First-principles data

tetragonal Na<sub>2</sub>ZnSnS<sub>4</sub> was studied in r2SCAN meta-GGA, where its cell volume V equals 393.1 Å³, its number of atoms in the cell equals 16 and its volume per atom equals 24.57 Å³.

Ti (space group Fm-3m, cubic) was studied in WC, where its cell volume V equals 67.01 Å³ and its number of atoms in the cell equals 4.

Within BEEF-vdW, CdSn<sub>3</sub>Se<sub>4</sub> (space group P4/mmm, tetragonal) is found to have a cell volume V (Z = 1) of 222.0 Å³.

Within DFT-LDA, NiAsO<sub>3</sub> (space group R3m, rhombohedral) is found to have a cell volume V (hexagonal axes, Z = 3) of 160.7 Å³.

orthorhombic Sr2CdWO6 (space group #59) was studied in DFT (PBEsol), where its cell volume V (20 atoms) equals 278.4 Å³.

K<sub>2</sub>S<sub>2</sub>O<sub>3</sub> (space group Pnma, orthorhombic) was studied in r2SCAN+rVV10, where its cell volume V (Z = 4) equals 512.4 Å³ and its volume per atom equals 18.30 Å³.

ZnHfN<sub>2</sub> (space group I-42d, tetragonal) was studied in r2SCAN meta-GGA, where its cell volume V equals 215.0 Å³ and its number of formula units Z equals 4.

Within r2SCAN meta-GGA, Ni<sub>5</sub>CuZn<sub>3</sub> (space group P-62m, hexagonal) is found to have a cell volume V (9 atoms) of 102.8 Å³.